First-principles data

Crystal & Space group & Case & Method & Remark & Result & measured \\
\hline
KFrBr$_2$ & R$\bar{3}$m & lattice parameters set to FrKCl$_2$ values & DFT (PBEsol) & - & frequency of the lowest Γ-point optical mode (negative values denote imaginary frequencies) 65.80 1/cm; direction-averaged optical dielectric constant 2.962; long-wavelength index of refraction (isotropic average) 1.721; birefringence Δn (n$_e$ − n$_o$) 0.017 & - \\
NiAs-type MgS & - & - & DFT (PBEsol) & - & frequency of the lowest Γ-point optical mode (negative values denote imaginary frequencies) 173.3 1/cm; lattice thermal conductivity (κ$_{xx}$ + κ$_{yy}$ + κ$_{zz}$)/3 at 300 K 9.461 W/m-K; lattice contribution to the thermal conductivity normal to the c axis at 300 K 8.924 W/m-K; lattice thermal conductivity parallel to c (300 K) 10.53 W/m-K; isotopically pure lattice thermal conductivity κ$_{pure}$ at 300 K, averaged over x, y and z 9.873 W/m-K & - \\
ZnNi$_6$W & P4/mmm & (001) biaxial strain, ε$_∥$ = +2%, ε$_⊥$ = 0 & HSE06 hybrid DFT & - & frequency of the lowest Γ-point optical mode (negative values denote imaginary frequencies) 118.3 1/cm & - \\
ZnMg$_4$S$_2$Se$_3$ & Imm2 & (001) biaxial strain, ε$_∥$ = +1.5%, ε$_⊥$ = 0 & DFT (PBEsol) & - & frequency of the lowest Γ-point optical mode (negative values denote imaginary frequencies) 51.90 1/cm; direction-averaged optical dielectric constant 4.927; long-wavelength index of refraction (isotropic average) 2.220 & - \\
GaScH$_4$F$_2$ & I4/mmm & - & DFT (PBEsol) & - & frequency of the lowest Γ-point optical mode (negative values denote imaginary frequencies) -232.2 1/cm & - \\
Ca$_4$NAsTe & Cmcm & - & DFT (PBEsol) & - & frequency of the lowest Γ-point optical mode (negative values denote imaginary frequencies) 48.32 1/cm & - \\
L12 Co$_3$Ti & Pm$\bar{3}$m & biaxially strained by -0.75% in the (001) plane & DFT (PBEsol) & doubtful: the cells may be in different spin or electronic states, so their differences needn't come from the stated change & frequency of the lowest Γ-point optical mode (negative values denote imaginary frequencies) 205.8 1/cm & - \\
Mo$_2$LuSi$_2$ & I4/mmm & - & HSEsol & - & frequency of the lowest Γ-point optical mode (negative values denote imaginary frequencies) -173.0 1/cm & - \\
IrKS$_2$ & R3m & - & PET-OMAD-S (machine-learned potential) & - & frequency of the lowest Γ-point optical mode (negative values denote imaginary frequencies) 105.3 1/cm; lattice thermal conductivity (κ$_{xx}$ + κ$_{yy}$ + κ$_{zz}$)/3 at 300 K 16.04 W/m-K; lattice contribution to the thermal conductivity normal to the c axis at 300 K 22.76 W/m-K; lattice thermal conductivity parallel to c (300 K) 2.589 W/m-K; isotopically pure lattice thermal conductivity κ$_{pure}$ at 300 K, averaged over x, y and z 16.45 W/m-K & - \\
SrCaNI & R-3m & - & PET-OMAD-S+D3(BJ) (machine-learned potential) & - & frequency of the lowest Γ-point optical mode (negative values denote imaginary frequencies) 55.08 1/cm & - \\
SrCu3Si2 & P6/mmm & - & DFT (PBEsol) & - & frequency of the lowest Γ-point optical mode (negative values denote imaginary frequencies) 95.01 1/cm; ρ$_{ab}$ (phonon-limited, 300 K) 19.96 micro-ohm cm; phonon-limited resistivity along the c axis at 300 K 12.12 micro-ohm cm; λ$_{ep}$ 0.473; electronic mean free path at T = 300 K 7.378 nm & - \\
AgZrSi & P$\bar{6}$m2 & - & DFT (PBEsol) & - & frequency of the lowest Γ-point optical mode (negative values denote imaginary frequencies) 105.0 1/cm & - \\
Sr$_4$N$_2$HBr & R$\bar{3}$m & - & DFT (PBEsol) & - & frequency of the lowest Γ-point optical mode (negative values denote imaginary frequencies) 43.27 1/cm & - \\
CdBr$_2$ & P3m1 & - & r²SCAN+rVV10 & - & frequency of the lowest Γ-point optical mode (negative values denote imaginary frequencies) 16.36 1/cm & - \\
NbScCa$_2$O$_6$ & Fm$\bar{3}$m & - & MACE-MPA-0 (machine-learned potential) & - & frequency of the lowest Γ-point optical mode (negative values denote imaginary frequencies) -230.8 1/cm & - \\
NiCoSrBaO$_6$ & F$\bar{4}$3m & - & PET-OMat-S (machine-learned potential) & - & frequency of the lowest Γ-point optical mode (negative values denote imaginary frequencies) 92.77 1/cm & - \\
Heusler AlIr$_2$Mn & - & - & PET-OMat-S (machine-learned potential) & - & frequency of the lowest Γ-point optical mode (negative values denote imaginary frequencies) 149.0 1/cm & - \\
Sn$_2$Be$_2$PAs$_3$ & C2 & - & DFT (PBEsol) & - & frequency of the lowest Γ-point optical mode (negative values denote imaginary frequencies) 79.46 1/cm & - \\
CsGeO$_6$I & P312 & - & MACE-MPA-0 (machine-learned potential) & - & frequency of the lowest Γ-point optical mode (negative values denote imaginary frequencies) 37.29 1/cm & - \\
TiNbN & P31m & - & DFT (PBEsol) & - & frequency of the lowest Γ-point optical mode (negative values denote imaginary frequencies) 168.8 1/cm & - \\
BN & P$\bar{6}$m2 & at p = 1.5 GPa & rev-vdW-DF2 & - & frequency of the lowest Γ-point optical mode (negative values denote imaginary frequencies) 60.75 1/cm & - \\
ZnSiO$_3$ & R3c & - & r²SCAN+D3(BJ) & - & frequency of the lowest Γ-point optical mode (negative values denote imaginary frequencies) 98.75 1/cm; direction-averaged optical dielectric constant 3.712; long-wavelength index of refraction (isotropic average) 1.927; birefringence Δn (n$_e$ − n$_o$) -0.026 & ZnSiO3 (amorphous): refractive index 1.65 (at 589 nm) \\
Cd$_3$ZnSeTe$_3$ & R3m & - & SevenNet-0 (machine-learned potential) & - & frequency of the lowest Γ-point optical mode (negative values denote imaginary frequencies) 23.98 1/cm & - \\
RbNaO$_2$ & Imm2 & - & DFT-LDA & - & frequency of the lowest Γ-point optical mode (negative values denote imaginary frequencies) 140.7 1/cm & - \\
Mn$_2$Cd$_2$SeTe$_3$ & P3m1 & lattice parameters set to Cd$_2$Zn$_2$SeTe$_3$ values & DFT (PBEsol) & - & frequency of the lowest Γ-point optical mode (negative values denote imaginary frequencies) 21.26 1/cm & - \\
Fe$_3$WSi$_2$ & P4/mmm & under uniaxial strain of -0.75% in the [100] direction & HSE12 & - & frequency of the lowest Γ-point optical mode (negative values denote imaginary frequencies) 114.4 1/cm & - \\
Bi$_2$SrO$_4$ & C2/m & under uniaxial strain of +2% in the [001] direction & r²SCAN+D3(BJ) & - & frequency of the lowest Γ-point optical mode (negative values denote imaginary frequencies) 34.39 1/cm & - \\
AlAuZr & P$\bar{6}$m2 & - & MACE-MPA-0 (machine-learned potential) & - & frequency of the lowest Γ-point optical mode (negative values denote imaginary frequencies) 87.77 1/cm & - \\
NiAs-type AlP & - & at p = 2 GPa & GFN1-xTB (tight binding) & - & frequency of the lowest Γ-point optical mode (negative values denote imaginary frequencies) 163.1 1/cm & - \\
Ga & R$\bar{3}$m & - & HSE06 hybrid DFT & - & frequency of the lowest Γ-point optical mode (negative values denote imaginary frequencies) 37.03 1/cm & - \\
Si2CN4 & Aea2 & +1% biaxial strain in the (001) plane, other dimensions held & DFT (PBEsol) & - & frequency of the lowest Γ-point optical mode (negative values denote imaginary frequencies) 116.2 1/cm; direction-averaged optical dielectric constant 3.577; long-wavelength index of refraction (isotropic average) 1.891 & - \\
CuAuSrSi$_2$ & I$\bar{4}$m2 & - & DFT (PBEsol) & - & frequency of the lowest Γ-point optical mode (negative values denote imaginary frequencies) 73.00 1/cm & - \\